Task: estimate the HISS result for CsMnBr3 [P63/mmc] (remark: not the ground state).
Answer: volume of the conventional unit cell (10 atoms) 339.3 Å³

Q: What does Tersoff (force field) give for alpha-cristobalite SiO2 [P41212]?
A: The unit cell volume (12 atoms) is 183.7 Å³.

Q: What does DFT-PBE give for Nb4N3 [Pm-3m]?
A: The unit cell volume is 84.07 Å³, the number of atoms in the cell is 7 and the volume per atom is 12.01 Å³.

Task: estimate the DFT-r2SCAN result for CaNiN2 [Ibam].
Answer: unit cell volume (48 atoms) 780.0 Å³

Q: What does DFT-PBEsol give for ordered Sn0.5GeSi1.5N4 [C2/m]?
A: The volume of the unit cell is 269.9 Å³ and the number of atoms in the cell is 28.

Task: estimate the r2SCAN+rVV10 result for C18H14BrNO [P2_1].
Answer: unit cell volume 686.7 Å³, number of formula units Z 2 and volume per atom 9.810 Å³

Task: estimate the PET-OMat-S (machine-learned potential) result for cubic perovskite rubidium germanium triiodide.
Answer: unit-cell volume (5 atoms) 213.5 Å³

Task: estimate the DFT-HSE06 result for C15 YIr2.
Answer: unit cell volume 424.8 Å³ and number of atoms in the cell 24

Task: estimate the DFT-HSE06 result for TiSnGe2O8 [Immm].
Answer: conventional cell volume 245.7 Å³, number of atoms in the cell 24 and volume per atom 10.24 Å³

Task: estimate the MACE-MPA-0 (machine-learned potential) result for LaIrNiAs2 [P4/nmm].
Answer: unit cell volume (10 atoms) 184.0 Å³

Q: What does DFT-r2SCAN give for ordered CdS0.4Se0.4Te0.2 [I-4m2]?
A: The cell volume (20 atoms) is 572.4 Å³.

Task: estimate the vdW-DF3-opt2 result for Sc3RhNi2 [P4/mmm].
Answer: conventional cell volume (Z = 1) 94.38 Å³

Task: estimate the DFT-PBEsol result for Ca2PbZrO6 [Fm-3m] (remark: doubtful).
Answer: cell volume (40 atoms) 564.7 Å³

Q: What does PET-OMat-S (machine-learned potential) give for anti-NiAs-type niobium(III) nitride?
A: The cell volume is 43.72 Å³, the number of atoms in the cell is 4 and the volume per atom is 10.93 Å³.

Q: What does DFT-r2SCAN give for BaGeC2 [Cmcm]?
A: The volume of the unit cell (32 atoms) is 667.2 Å³ and the volume per atom is 20.85 Å³.

Q: What does AM05 give for LaAuN [P4/nmm]?
A: The unit cell volume is 106.2 Å³, the number of formula units Z is 2 and the volume per atom is 17.70 Å³.

Task: estimate the DFT (LDA) result for diamond-cubic Ge [Fd-3m].
Answer: volume of the conventional unit cell (8 atoms) 174.8 Å³

Q: What does PET-OMat-S (machine-learned potential) give for CdPbSn2Be2Se6 [Pm]?
A: The volume of the unit cell is 327.6 Å³ and the number of formula units Z is 1.

Task: estimate the vdW-DF2 result for B4Ge [R-3m].
Answer: conventional cell volume (hexagonal axes, 45 atoms) 472.9 Å³

Task: estimate the r2SCAN+rVV10 result for Ca3Co2O5Br2 [I4/mmm].
Answer: conventional cell volume (Z = 2) 364.1 Å³

Task: estimate the r2SCAN+rVV10 result for KTaS3 [P21/m].
Answer: volume of the unit cell 260.8 Å³ and number of atoms in the cell 10

Q: What does DFT-r2SCAN give for TiNi4P2 [P4_2/mnm]?
A: The unit cell volume is 161.4 Å³, the number of formula units Z is 2 and the volume per atom is 11.53 Å³.

Q: What does DFT-PBEsol give for SrInP [P4/nmm]?
A: The cell volume V is 167.1 Å³, the number of formula units Z is 2 and the volume per atom is 27.85 Å³.

Task: estimate the DFT-PBEsol result for Ga6N3PAs2 [P31m].
Answer: unit-cell volume 194.8 Å³, number of atoms in the cell 12 and volume per atom 16.23 Å³